We ran r²SCAN+rVV10 on Li2Tl3Br5 [Immm] and found that its field gradient Vzz (Li) is -0.052 ×10²¹ V/m², its field gradient's asymmetry (Li) is 0.18, its quadrupole coupling size (Li) is 0.051 MHz and its highest NQR line (Li) is 0.025 MHz.
We ran r2SCAN on Sc8PtCu2 [C2/m] and found that its field gradient Vzz (Cu) is -4.12 ×10²¹ V/m², its field gradient's asymmetry (Cu) is 0.39, its quadrupole coupling size (Cu) is 21.9 MHz and its highest NQR line (Cu) is 11.2 MHz.
We ran r2SCAN on tetragonal Y4Mg3Ni [#123] and found that its field gradient Vzz (Ni) is -0.57 ×10²¹ V/m², its field gradient's asymmetry (Ni) is 0.00, its quadrupole coupling size (Ni) is 2.23 MHz and its highest NQR line (Ni) is 1.11 MHz.
We ran r2SCAN on NiAs-type CrSe and found that its field gradient Vzz (Cr) is -0.33 ×10²¹ V/m², its field gradient's asymmetry (Cr) is 0.00, its quadrupole coupling size (Cr) is 1.20 MHz, its highest NQR line (Cr) is 0.602 MHz, its field gradient Vzz (Se) is -0.48 ×10²¹ V/m² and its field gradient's asymmetry (Se) is 0.00.
We ran r2SCAN on Rh2IrTe6 [C2/m] and found that its field gradient Vzz (Rh) is -3.11 ×10²¹ V/m² and its field gradient's asymmetry (Rh) is 0.75.
When orthorhombic Pt3Zn2Ga [#65] is calculated with r2SCAN, the field gradient Vzz (Ga) is -3.58 ×10²¹ V/m², the field gradient's asymmetry (Ga) is 0.45, the quadrupole coupling size (Ga) is 14.8 MHz and the highest NQR line (Ga) is 7.64 MHz.
We ran r2SCAN on tetragonal FeBeSi [#107] and found that its field gradient Vzz (Fe) is -8.42 ×10²¹ V/m², its field gradient's asymmetry (Fe) is 0.00, its field gradient Vzz (Be) is -0.13 ×10²¹ V/m², its field gradient's asymmetry (Be) is 0.00, its quadrupole coupling size (Be) is 0.166 MHz and its highest NQR line (Be) is 0.083 MHz.
When monoclinic Bi2IrSe4Cl [#12] is calculated with r²SCAN+rVV10, the field gradient Vzz (Bi) is -37.8 ×10²¹ V/m², the field gradient's asymmetry (Bi) is 0.81, the quadrupole coupling size (Bi) is 385 MHz, the highest NQR line (Bi) is 60.7 MHz, the field gradient Vzz (Cl) is -7.50 ×10²¹ V/m² and the field gradient's asymmetry (Cl) is 0.65.
We ran r2SCAN on orthorhombic V2Si [#62] and found that its field gradient Vzz (Si) is -2.51 ×10²¹ V/m² and its field gradient's asymmetry (Si) is 0.42.
We ran r2SCAN on K2Ac2Zr3O10 [I4/mmm] and found that its field gradient Vzz (K) is 0.19 ×10²¹ V/m², its field gradient's asymmetry (K) is 0.00, its quadrupole coupling size (K) is 0.277 MHz, its highest NQR line (K) is 0.139 MHz, its field gradient Vzz (Ac) is 7.55 ×10²¹ V/m² and its field gradient's asymmetry (Ac) is 0.00.
We ran r²SCAN+U on triclinic AuNp(PO4)2 [#2] and found that its field gradient Vzz (P) is -3.07 ×10²¹ V/m² and its field gradient's asymmetry (P) is 0.35.
When tetragonal BaRhPdSi2 [#119] is calculated with r2SCAN, the field gradient Vzz (Pd) is 4.65 ×10²¹ V/m², the field gradient's asymmetry (Pd) is 0.00, the quadrupole coupling size (Pd) is 74.2 MHz, the highest NQR line (Pd) is 22.3 MHz, the field gradient Vzz (Si) is -1.48 ×10²¹ V/m² and the field gradient's asymmetry (Si) is 0.27.